Compound  Symmetry  Case  Method  Remark  Result  observed
ZnCrF6  R-3, No. 148  uniaxially strained by -1.2% along [0001]  DFT (r2SCAN)  -  lowest ω_opt(Γ) (< 0 if imaginary) 125.1 cm^-1  -
tetragonal Bi4Ti3O12  -  -  LAK  -  median optical excitation energy 6.181 eV  -
Sr3ScP3  P21/c  S on P's site, site 4e at 0.38 0.08 0.66  r2SCAN+rVV10 with HSE06 band edges  further charges may be stable  number of unpaired electrons (q = +1) 0.00; number of unpaired electrons (q = 0) 1  -
β-TeO3  -  n-type carriers  r2SCAN + spin-orbit coupling  -  maximum power factor divided by relaxation time at 300 K 3.0 ×10¹⁰ W/(m K² s); maximum power factor divided by relaxation time at 600 K 8.1 ×10¹⁰ W/(m K² s); maximum power factor divided by relaxation time at 900 K 15 ×10¹⁰ W/(m K² s)  -
Ba2AuP3  P21/c, No. 14  -  r2SCAN+rVV10  -  band gap pressure coefficient -33.0 meV/GPa; computed band-gap deformation potential dE_g/d ln V 1.82 eV; computed direct band gap deformation potential ∂Eg,dir/∂ln V 0.15 eV; hydrostatic bulk modulus 55.2 GPa  -
BaCa2MgSi2O8  P-3  Si vacancy  hybrid DFT (HSE06)  -  (0/-1) level relative to the valence band maximum 3.00 eV; (0/-1) level's depth below the conduction band minimum 3.93 eV; (-3/-4) level relative to the valence band maximum 3.45 eV; (-3/-4) level's depth below the conduction band minimum 3.48 eV  -
HfO2  Pca21  -  DFT (PBEsol)  -  lowest ω_opt(Γ) (< 0 if imaginary) 120.0 cm^-1; average high-frequency dielectric constant 5.133; directionally averaged long-wavelength refractive index 2.266  HfO2 (phase not stated): electronic permittivity 4 (refractive index squared), refractive index 2.08 (at 480 nm)
CsCu3O2  P-3m1, No. 164  -  DFT (r2SCAN)  -  εs 8.0  -
CaSbS2I  C2/m, No. 12  -  r2SCAN + spin-orbit coupling  -  valence-band spin splitting Δv 0.00 meV; spin-splitting coefficient αVB 0.00 eV Å; SOC-induced conduction-band spin splitting 0.00 meV; linear spin-splitting coefficient of the conduction band 0.00 eV Å  -
K2Pu3O6  C2/m, No. 12  -  r2SCAN+U  -  net magnetization 1.27 Bohr magnetons per atom  -
ZrTa3C4  I4/mmm  -  DFT (r2SCAN)  -  N(EF) with SOC 0.30 per eV per atom; cohesive energy with SOC 8.09 eV atom⁻¹  -
SrZn2  P63/mmc, No. 194  -  DFT (r2SCAN)  -  DOS at the Fermi level 0.49 per eV per atom  -